Calculated properties

Cs₂AgAlF₆ [Fm3̄m] was studied in r²SCAN, where its volume of the unit cell equals 657.2 Å³ and its number of formula units Z equals 4.

TiNbS₄ [P3m1] was studied in PBE+D3(BJ), where its volume of the unit cell equals 111.0 Å³ and its number of formula units Z equals 1.

PbU₂Se₅ [P2₁/c] was studied in r2SCAN+rVV10, where its volume of the unit cell equals 829.8 Å³ and its number of atoms in the cell equals 32.

CdSiF6 [R-3] was studied in GGA-PBEsol, where its volume of the unit cell (hexagonal axes, 24 atoms) equals 300.7 Å³ and its volume per atom equals 12.53 Å³.

rock-salt VH [Fm-3m] was studied in GGA-PBEsol, where its volume of the unit cell (8 atoms) equals 59.46 Å³.

Within optB88-vdW, ScZrN [P3m1] is found to have a volume of the unit cell of 48.58 Å³ and a number of atoms in the cell of 3.

Within SCAN, B1 ZnO is found to have a volume of the unit cell of 77.38 Å³, a number of formula units Z of 4 and a volume per atom of 9.672 Å³.

LiFe3As2 [P4mm] was studied in GGA-PBE, where its volume of the unit cell equals 81.90 Å³ and its number of atoms in the cell equals 6.

Within r²SCAN, AgCu₄ [P4/mmm] is found to have a volume of the unit cell of 126.5 Å³ and a number of atoms in the cell of 10.

SnSe [R-3m] was studied in HSE06+D3, where its volume of the unit cell (hexagonal axes, 12 atoms) equals 322.0 Å³ and its volume per atom equals 26.83 Å³.

Heusler Rh₂CuSn was studied in r2SCAN+D4, where its volume of the unit cell (16 atoms) equals 230.6 Å³.

K₂YAsO₄ [P2/m] was studied in GGA-PBEsol, where its volume of the unit cell (8 atoms) equals 119.1 Å³ and its volume per atom equals 14.89 Å³.